* Sr3Cu2Zn2As4 (P-3m1): r²SCAN rms displacement at 298 K (Sr, c) 0.091 Å, rms displacement at 298 K (Sr, perpendicular to c) 0.092 Å, rms displacement at 298 K (Cu, c) 0.103 Å, rms displacement at 298 K (Cu, perpendicular to c) 0.093 Å, rms displacement at 298 K (Zn, c) 0.107 Å, rms displacement at 298 K (Zn, perpendicular to c) 0.104 Å
* silver cobalt sulfide AgCoS2 (R-3m): r²SCAN rms displacement at 298 K (Ag, c) 0.079 Å, rms displacement at 298 K (Ag, perpendicular to c) 0.184 Å, rms displacement at 298 K (Co, c) 0.074 Å, rms displacement at 298 K (Co, perpendicular to c) 0.067 Å, rms displacement at 298 K (S, c) 0.077 Å, rms displacement at 298 K (S, perpendicular to c) 0.077 Å
* monoclinic SnCsCl3: r2SCAN+rVV10 rms displacement at 298 K (Cl, a) 0.215 Å, rms displacement at 298 K (Cl, b) 0.205 Å, rms displacement at 298 K (Cl, c) 0.210 Å
* scandium gallium aluminum oxide ScGa2AlO6 (C2/c): r²SCAN rms displacement at 298 K (Al, a) 0.069 Å, rms displacement at 298 K (Al, b) 0.066 Å, rms displacement at 298 K (Al, c) 0.057 Å, rms displacement at 298 K (O, a) 0.075 Å, rms displacement at 298 K (O, b) 0.072 Å, rms displacement at 298 K (O, c) 0.067 Å
* NZP-type CaZr4P6O24: r²SCAN rms displacement at 298 K (O, c) 0.121 Å, rms displacement at 298 K (O, perpendicular to c) 0.117 Å
* magnesium cobalt chromium sulfide Mg2Co3CrS8 (R-3m): r²SCAN rms displacement at 298 K (S, c) 0.080 Å, rms displacement at 298 K (S, perpendicular to c) 0.078 Å
* La-Pd-Ga compound LaPdGa6 (P4/mmm): r²SCAN rms displacement at 298 K (La, c) 0.109 Å, rms displacement at 298 K (La, perpendicular to c) 0.084 Å, rms displacement at 298 K (Pd, c) 0.098 Å, rms displacement at 298 K (Pd, perpendicular to c) 0.089 Å, rms displacement at 298 K (Ga, c) 0.089 Å, rms displacement at 298 K (Ga, perpendicular to c) 0.103 Å
* CuSrSeF (P4/nmm): r²SCAN rms displacement at 298 K (F, c) 0.107 Å, rms displacement at 298 K (F, perpendicular to c) 0.099 Å